Simulation summary

LDA gives 3C-SiC (F-43m) a unit cell volume (8 atoms) of 80.59 Å³.

GGA-PBEsol predicts that tetragonal sodium bismuth titanate (No. 99) has a cell volume (Z = 1) of 122.0 Å³.

r2SCAN+rVV10 gives tetragonal Li₂BaGa₂ (No. 139) a unit-cell volume (10 atoms) of 236.8 Å³.

GGA-PBEsol predicts that cubic ordered Zn₀.₇₅Hg₀.₂₅S (No. 215) has a unit-cell volume (8 atoms) of 165.3 Å³.

r2SCAN+D3(BJ) gives Nb2Ti2CN (Pm) a volume of the unit cell (6 atoms) of 78.33 Å³.

SevenNet-l3i5 (machine-learned potential) gives orthorhombic lead metastannate (No. 38) a unit-cell volume of 143.7 Å³ and a number of atoms in the cell of 10.

r2SCAN+rVV10 gives monoclinic Zr₂HS₃Cl₃ (No. 8) a volume of the unit cell of 427.1 Å³, a number of atoms in the cell of 18 and a volume per atom of 23.73 Å³.

r²SCAN predicts that Zn2InGa3O8 (R-3m) has a unit cell volume (hexagonal axes) of 461.0 Å³ and a number of formula units Z of 3.

GGA-PBEsol predicts that trigonal Cs₂SrMnBr₆ (No. 164) has a cell volume (10 atoms) of 367.1 Å³ and a volume per atom of 36.71 Å³.

LDA predicts that tetragonal LaAg₂Ga₂ (No. 139) has a unit cell volume of 197.8 Å³ and a number of formula units Z of 2.

GGA-PBEsol gives orthorhombic La₂Ag₂ZnHgGa₄ (No. 21) a cell volume V of 407.1 Å³ and a number of atoms in the cell of 20.

r²SCAN gives monoclinic Li₂Fe₂OSe₃ (No. 7) a unit cell volume of 311.8 Å³ and a number of atoms in the cell of 16.

PET-MAD-S 1.6 (machine-learned potential) gives Cd2Zn3S3Se2 (R3m) a conventional cell volume (hexagonal axes) of 690.3 Å³ and a number of atoms in the cell of 30.

optPBE-vdW gives tetragonal Rb₄OBr₂ (No. 139) a cell volume V of 521.0 Å³ and a number of formula units Z of 2.

HSE gives orthorhombic KAuS₂ (No. 63) a volume of the unit cell of 514.6 Å³, a number of formula units Z of 4 and a volume per atom of 32.16 Å³.

GGA-PBEsol gives BaSe3 (C2/m) a volume of the unit cell of 225.2 Å³, a number of atoms in the cell of 8 and a volume per atom of 28.15 Å³.